r²SCAN+rVV10 predicts that rhombohedral Ba2NF(0001) on InSe(0001) (P63/mmc) has a work of separation W_sep of 0.450 J m⁻², a smallest cross-interface atomic separation of 3.11 Å and an interface dipole of -1.47 eV.
r²SCAN predicts that RaZnOS in Cmcm, No. 63 has a zz component of the Ra electric-field-gradient tensor in its principal axis system of -17.2 ×10²¹ V/m², an electric field gradient asymmetry η at the radium nucleus of 0.16, a zz component of the Zn electric-field-gradient tensor in its principal axis system of -1.27 ×10²¹ V/m², an electric field gradient asymmetry η at the zinc nucleus of 0.11, a Zn quadrupolar coupling magnitude of 3.76 MHz and a highest Zn NQR frequency of 1.13 MHz.
r²SCAN+rVV10 predicts that CsRbPaBr6 in P-31c, No. 163 has an electron occupation of the 5p subshell per cesium atom of 6.0, an occupied Cs 5p band center relative to the valence band maximum of -8.76 eV, an electron occupation of the 4p subshell per rubidium atom of 6.0, an occupied Rb 4p band center relative to the valence band maximum of -11.48 eV, an electron occupation of the 6d subshell per protactinium atom of 2.2 and an electron occupation of the 5f subshell per protactinium atom of 1.8.
r²SCAN+rVV10 predicts that PaSnSe3 in P21/m has a net magnetic moment μ of 0.00 Bohr magnetons per atom.
HSE06 gives the (10-12) surface of MoN2 in P-6m2 (ending in N over MoN, from the bulk band edges) an E_vac − E_VBM of 5.58 eV.
r²SCAN gives Ba2MgAg4Sn3 in P-4m2, No. 115 a bulk elastic modulus of 52 GPa.
r²SCAN+rVV10 shifted to the HSE06 gap gives C8H10O8 in P21/c, No. 14 a principal refractive index at 589 nm (52° from a) of 1.48, an index of refraction along b at a wavelength of 589 nm of 1.95 and a n (λ = 589 nm, E at 37° to c) of 2.07.
r²SCAN with HSE06 band edges predicts that a Cl atom occupying an O lattice site (Cl_O) in K4B10O15(OH)4 in C2/c, No. 15 (crystallographic site 8f, atomic coordinates (0.02, 0.21, 0.63)) has a (-/+) charge transition level above the VBM of 4.80 eV and a (-/+) charge transition level below the CBM of 2.21 eV.
r²SCAN predicts that LaMgZnGa2 in I-4m2 has an optical dielectric constant (real part, 633 nm) of 0.06 and an imaginary dielectric function ε_2(633 nm) of 22.
r²SCAN with spin–orbit coupling gives Rb2PbF4 in Pbam, No. 55 a valence-band spin splitting of 0.00 meV, a valence-band spin-splitting coefficient α of 0.00 eV Å, an energy separation of the spin-split conduction bands of 0.00 meV and a spin-splitting coefficient α_CB of 0.00 eV Å.
r²SCAN+U+rVV10 shifted to the HSE06 gap predicts that Cs2CuNiCl6 in I4/mmm, No. 139 has a theoretical onset energy in excess of the band gap E_g of 0.33 eV, a direct optical absorption onset E_onset at 10 μm⁻¹ of 2.75 eV, an absorption coefficient at 589 nm from direct transitions of 0.00 per μm and an ideal solar cell efficiency for a 0.5 μm thick absorber with direct absorption only of 7.8 %.
the study of adsorption in HSE06 (starting from r²SCAN's structures) gives the (001) surface of orthorhombic CaTiO3 in Pnma an E_ads of CO (HSE06) of -0.20 eV.
HSE06 gives a C–As defect pair (C_As–As_B) in c-BAs (remark: As_B–C_As(+1) can rearrange into a lower defect; As_B–C_As can rearrange into a lower defect; shallow levels aren't counted) a highest stable charge state of 1 e.
r²SCAN predicts that Ni2Pt5B4 in C2/m has a stiffness coefficient c46 of -7.8 GPa.
r²SCAN+rVV10 gives ordered TiTe0.5Se1.5 in Pm, No. 6 an average interband ε₂ between 800 and 2500 nm of 18.
r²SCAN+rVV10 gives Rb(NH3)2Br in C2/c, No. 15 a density of states effective mass for electrons of 0.41 mₑ, an effective DOS N_c (T = 300 K) of 6.5e+18 per cm³, an energy difference between the first and second conduction bands of 1.46 eV, an effective mass of a hole (m*_h) of 3.6 mₑ, a density of states effective mass of holes of 4.4 mₑ and an effective density of states for holes at T = 300 K of 2.3e+20 per cm³.
r²SCAN+rVV10 gives GdCBr in C2/m a zz component of the Br electric-field-gradient tensor in its principal axis system of 2.97 ×10²¹ V/m², an electric field gradient asymmetry η at the bromine nucleus of 0.01, a Br quadrupolar coupling magnitude of 22.2 MHz and a highest Br NQR frequency of 11.1 MHz.
PBEsol gives UFeGa5 in P4/mmm, No. 123 a net magnetic moment μ of 0.16 Bohr magnetons per atom.
r²SCAN+rVV10 gives the (101) facet of Re2OsGeAs6 in I4/mmm, No. 139 a surface energy per unit area of 1.25 J m⁻².
r²SCAN+rVV10 predicts that melt-quenched amorphous Si0.47B0.28Al0.25O0.74N0.66 (remark: a learned potential made the glass) has a density of 2.632 g cm⁻³, a tensile modulus of 136.781 GPa, a mean cationic coordination number ⟨CN⟩ of 3.782, an average distance between bonded atoms of 1.675 Å and a ΔE_f of -1.960 eV per atom.
r²SCAN gives CoMn2S4 in Fd-3m an electric field gradient asymmetry η at the sulfur nucleus of 0.00, a S quadrupolar coupling magnitude of 0.394 MHz and a highest S NQR frequency of 0.197 MHz.
r²SCAN predicts that AgGa5Se8 in C2 has a stiffness coefficient c46 of -0.2 GPa.
r²SCAN gives V2MnB2 in P4/mbm, No. 127 an electron occupation of the 3d subshell per vanadium atom of 3.9, an occupied V 3d band center relative to the Fermi level of -2.96 eV, an electron occupation of the 3d subshell per manganese atom of 5.8, an occupied Mn 3d band center relative to the Fermi level of -2.54 eV, an electron occupation of the 2p subshell per boron atom of 2.7 and an occupied B 2p band center relative to the Fermi level of -4.37 eV.
r²SCAN+rVV10 gives P63mc MgTe(10-10) on P-3m1 SrMg2As2(0001) a work of separation W_sep of 0.818 J m⁻², a smallest cross-interface atomic separation of 2.66 Å and an interface dipole of 1.16 eV.
r²SCAN+rVV10 predicts that C9H14EuN3O10S3 in P-1, No. 2 has an E_f of -0.76 eV per atom.
LDA gives Ga2PN in P3m1, No. 156 a DOS within ~0.2 eV of E_F of 0.080 states/eV per atom.
HSE06 predicts that Mn2Cm3Sb3O14 in R-3m, No. 166 has a theoretical minimum vertical gap between the valence and conduction bands of 2.27 eV and a theoretical electronic band gap E_g with SOC included of 2.21 eV.
r²SCAN predicts that A-site-ordered perovskite LaCu3Ru4O12 has an elastic shear modulus of 90.4 GPa, a tensile modulus of 240 GPa, a Poisson's ratio σ of 0.33, a density of 7.37 g cm⁻³, a hydrostatic bulk modulus of 234 GPa and an elastic anisotropy (universal index) of 0.30.
r²SCAN predicts that Mg4AuGe in P4/mmm, No. 123 has an electron occupation of the 5d subshell per gold atom of 9.8, an occupied Au 5d band center relative to the Fermi level of -5.10 eV, an electron occupation of the 4s subshell per germanium atom of 1.8, an occupied Ge 4s band center relative to the Fermi level of -8.43 eV, an electron occupation of the 4p subshell per germanium atom of 4.5 and an occupied Ge 4p band center relative to the Fermi level of -2.24 eV.
HSE06 gives VSn3O8 in Immm, No. 71 an E_f of -1.88 eV per atom.
r²SCAN+rVV10 predicts that C2H14N2O16P4Sc2 in P2/c, No. 13 has a mean Bader charge on nitrogen atoms of -1.13 e, a mean Bader charge on hydrogen atoms of 0.43 e, a mean Bader charge on scandium atoms of 2.22 e, a mean Bader charge on carbon atoms of 0.28 e, a mean Bader charge on phosphorus atoms of 3.89 e and a mean Bader charge on oxygen atoms of -1.52 e.
r²SCAN gives BaCaAg3 in Cmcm, No. 63 a V/N of 28.6 Å3/atom.